| crystal | space group | case | theory | remark | result |
|---|---|---|---|---|---|
| InTi2C MAX phase | - | - | HSE06+SOC | - | σ_aa/τ at zero doping and T = 300 K 450 ×10¹⁸ per Ω m s; σ_aa/τ at zero doping and T = 600 K 450 ×10¹⁸ per Ω m s; σ_aa/τ at zero doping and T = 900 K 450 ×10¹⁸ per Ω m s; intrinsic σ/τ along c at 300 K 70 ×10¹⁸ per Ω m s; intrinsic σ/τ along c at 600 K 71 ×10¹⁸ per Ω m s; intrinsic σ/τ along c at 900 K 73 ×10¹⁸ per Ω m s |
| YThBi3Te | P4/nmm | no spin | r2SCAN+rVV10 | - | rigidity modulus 28.4 GPa; tensile modulus 74.8 GPa |
| rhombohedral Pt7CaSr2B2 | R-3m, #166 | - | r²SCAN | - | Sr-site V_zz -0.84 ×10²¹ V/m²; strontium electric field gradient (EFG) asymmetry parameter 0.00; magnitude of C_Q(Sr) 6.22 MHz; frequency of the uppermost Sr NQR line 1.04 MHz; Ca-site V_zz 3.57 ×10²¹ V/m²; calcium electric field gradient (EFG) asymmetry parameter 0.00 |
| AuSn(10-10) on VFeSb(100) | - | - | r2SCAN+rVV10 | this method failed a lab check: work of separation | work per unit area to separate the interface into two free surfaces 1.93 J m-2 |
| orthorhombic In4IrBa | Pmma, #51 | gallium-on-indium substitution (Ga_In) (next to 2 Ir), 1 in 16 | r²SCAN | - | a-axis lattice constant 8.580 Å; b lattice parameter 4.447 Å; c 7.976 Å; ⟨d_NN⟩ (dopant site, 2-fold coordination) 2.404 Å; per-atom volume change ΔV/V_0 -1.202 % |
| triclinic Mo2K2O7 | P-1, #2 | - | r²SCAN | - | energy above hull (E_hull) 0.0 meV/atom; cohesive energy per atom 5.24 eV per atom; crystal density 3.61 g/cm³ |
| bilayer with CdI2 on top of GeSe | - | - | r2SCAN+rVV10 with HSE06 band edges | this method failed a lab check: barrier for holes | VBO (GeSe relative to CdI2) 1.69 eV |
| In2Al4As5Bi | P3m1 | - | r²SCAN | doubtful: the gap is so narrow that the bands may be inverted | effective mass of electrons 0.07 m₀ |